Formula & Symmetry & Theory & Result \\
\hline
GdICl$_2$ & C2/m & r2SCAN+rVV10 & mean Bader basin volume (Gd) 16.9 Å³; mean Bader basin volume (I) 52.7 Å³; mean Bader basin volume (Cl) 34.2 Å³ \\
Ce$_3$PdPt$_2$InSn$_2$ & Amm2 & DFT (r2SCAN) & mean Bader basin volume (Ce) 20.8 Å³; mean Bader basin volume (Pd) 21.6 Å³; mean Bader basin volume (Pt) 27.2 Å³; mean Bader basin volume (In) 22.1 Å³; mean Bader basin volume (Sn) 24.0 Å³ \\
CeOBr$_2$ & P2$_1$/m & r2SCAN+rVV10 & mean Bader basin volume (Ce) 17.1 Å³; mean Bader basin volume (O) 12.8 Å³; mean Bader basin volume (Br) 34.3 Å³ \\
Pd6ZnIn3 & P21/m & DFT (r2SCAN) & mean Bader basin volume (Pd) 17.3 Å³; mean Bader basin volume (Zn) 11.9 Å³; mean Bader basin volume (In) 15.4 Å³ \\
La$_2$Co$_2$SnSi & P4mm & DFT (r2SCAN) & mean Bader basin volume (La) 25.2 Å³; mean Bader basin volume (Co) 15.2 Å³; mean Bader basin volume (Sn) 29.4 Å³; mean Bader basin volume (Si) 24.6 Å³ \\
NiAuTe$_2$ & R-3m & r2SCAN+rVV10 & mean Bader basin volume (Ni) 12.2 Å³; mean Bader basin volume (Au) 31.0 Å³; mean Bader basin volume (Te) 27.7 Å³ \\
Ba$_2$SbO$_2$SI & P2$_1$/m & r2SCAN+rVV10 & mean Bader basin volume (Ba) 26.4 Å³; mean Bader basin volume (Sb) 22.4 Å³; mean Bader basin volume (O) 16.2 Å³; mean Bader basin volume (S) 32.3 Å³; mean Bader basin volume (I) 47.5 Å³ \\
CeYH$_2$Cl$_4$ & P-6m2 & r2SCAN+rVV10 & mean Bader basin volume (Ce) 18.1 Å³; mean Bader basin volume (Y) 13.8 Å³; mean Bader basin volume (H) 7.5 Å³; mean Bader basin volume (Cl) 29.6 Å³ \\
TlGaSb2O8 & Cmmm & DFT (r2SCAN) & mean Bader basin volume (Tl) 14.4 Å³; mean Bader basin volume (Ga) 7.2 Å³; mean Bader basin volume (Sb) 9.3 Å³; mean Bader basin volume (O) 12.9 Å³ \\
Sr$_3$AgO$_4$ & P4/mmm & DFT (r2SCAN) & mean Bader basin volume (Ag) 17.6 Å³; mean Bader basin volume (Sr) 16.5 Å³; mean Bader basin volume (O) 15.5 Å³ \\
Cr$_3$(PO$_4$)$_4$ & Cccm & r2SCAN+U+rVV10 & mean Bader basin volume (Cr) 7.2 Å³; mean Bader basin volume (P) 2.8 Å³; mean Bader basin volume (O) 15.1 Å³ \\
TaPtGe & Pnma & DFT (r2SCAN) & mean Bader basin volume (Ta) 14.7 Å³; mean Bader basin volume (Pt) 19.3 Å³; mean Bader basin volume (Ge) 13.8 Å³ \\
Zr$_5$Co$_2$Au$_2$ & Cmce & DFT (r2SCAN) & mean Bader basin volume (Zr) 15.1 Å³; mean Bader basin volume (Co) 20.1 Å³; mean Bader basin volume (Au) 28.3 Å³ \\
V$_2$CuGa & P4/mmm & DFT (r2SCAN) & mean Bader basin volume (V) 11.6 Å³; mean Bader basin volume (Cu) 14.6 Å³; mean Bader basin volume (Ga) 15.7 Å³ \\
Cu$_2$MgSiSeS$_3$ & Cm & DFT (r2SCAN) & mean Bader basin volume (Cu) 14.2 Å³; mean Bader basin volume (Mg) 6.6 Å³; mean Bader basin volume (Si) 6.7 Å³; mean Bader basin volume (Se) 31.1 Å³; mean Bader basin volume (S) 27.4 Å³ \\
La$_3$Sb$_2$Te & Immm & r2SCAN+rVV10 & mean Bader basin volume (La) 24.5 Å³; mean Bader basin volume (Sb) 44.8 Å³; mean Bader basin volume (Te) 43.5 Å³ \\
Ba2AgAu3Ga4 & P-4m2 & DFT (r2SCAN) & mean Bader basin volume (Ba) 25.6 Å³; mean Bader basin volume (Ag) 22.6 Å³; mean Bader basin volume (Au) 27.7 Å³; mean Bader basin volume (Ga) 18.0 Å³ \\
C$_4$H$_{14}$F$_4$N$_2$Si & P2$_1$/c & r2SCAN+rVV10 & mean Bader basin volume (N) 11.0 Å³; mean Bader basin volume (H) 5.5 Å³; mean Bader basin volume (Si) 2.5 Å³; mean Bader basin volume (C) 9.2 Å³; mean Bader basin volume (F) 14.5 Å³ \\
Pt5Ge2 & C2/c & DFT (r2SCAN) & mean Bader basin volume (Pt) 17.8 Å³; mean Bader basin volume (Ge) 12.1 Å³ \\
KTl2YCl6 & P21/c & r2SCAN+rVV10 & mean Bader basin volume (K) 20.6 Å³; mean Bader basin volume (Tl) 31.8 Å³; mean Bader basin volume (Y) 13.8 Å³; mean Bader basin volume (Cl) 33.9 Å³ \\
Tl3VSe4 & I-43m & r2SCAN+rVV10 & mean Bader basin volume (Tl) 29.4 Å³; mean Bader basin volume (V) 10.8 Å³; mean Bader basin volume (Se) 33.0 Å³ \\
Sillén-type BaBiO$_2$Br & - & DFT (r2SCAN) & mean Bader basin volume (Ba) 25.5 Å³; mean Bader basin volume (Bi) 22.8 Å³; mean Bader basin volume (O) 15.2 Å³; mean Bader basin volume (Br) 38.2 Å³ \\
monoclinic Br$_6$K$_3$U & P2$_1$/c, #14 & r2SCAN+U & mean Bader basin volume (K) 23.0 Å³; mean Bader basin volume (U) 22.8 Å³; mean Bader basin volume (Br) 46.3 Å³ \\
CsMgCrF6 & P312 & r2SCAN+U & mean Bader basin volume (Cs) 36.7 Å³; mean Bader basin volume (Mg) 4.5 Å³; mean Bader basin volume (Cr) 7.6 Å³; mean Bader basin volume (F) 15.9 Å³ \\
Y5ScRu6 & Immm & DFT (r2SCAN) & mean Bader basin volume (Y) 14.1 Å³; mean Bader basin volume (Sc) 10.7 Å³; mean Bader basin volume (Ru) 24.3 Å³ \\
Ba2CuZnCr2F14 & C2/c & r2SCAN+U & mean Bader basin volume (Ba) 22.8 Å³; mean Bader basin volume (Cu) 8.9 Å³; mean Bader basin volume (Zn) 9.2 Å³; mean Bader basin volume (Cr) 7.4 Å³; mean Bader basin volume (F) 12.9 Å³ \\
TiVIr$_6$ & P4/mmm & DFT (r2SCAN) & mean Bader basin volume (Ti) 8.3 Å³; mean Bader basin volume (V) 8.4 Å³; mean Bader basin volume (Ir) 15.9 Å³ \\
monoclinic C3H7ClOSn & No. 14 & r2SCAN+rVV10 & mean Bader basin volume (Sn) 26.4 Å³; mean Bader basin volume (H) 6.6 Å³; mean Bader basin volume (C) 8.6 Å³; mean Bader basin volume (O) 13.2 Å³; mean Bader basin volume (Cl) 31.9 Å³ \\
ZnInGaSn & F-43m & DFT (r2SCAN) & mean Bader basin volume (Zn) 18.5 Å³; mean Bader basin volume (In) 23.1 Å³; mean Bader basin volume (Ga) 20.3 Å³; mean Bader basin volume (Sn) 25.8 Å³ \\
TaRhIr & P63/mmc & DFT (r2SCAN) & mean Bader basin volume (Ta) 11.9 Å³; mean Bader basin volume (Rh) 15.7 Å³; mean Bader basin volume (Ir) 18.0 Å³ \\
Mn$_3$TiS$_6$ & R3 & DFT (r2SCAN) & mean Bader basin volume (Mn) 10.4 Å³; mean Bader basin volume (Ti) 9.1 Å³; mean Bader basin volume (S) 23.8 Å³ \\
Cs$_4$Re$_6$Se$_{13}$ & C2/c & r2SCAN+rVV10 & mean Bader basin volume (Cs) 37.2 Å³; mean Bader basin volume (Re) 14.4 Å³; mean Bader basin volume (Se) 31.1 Å³ \\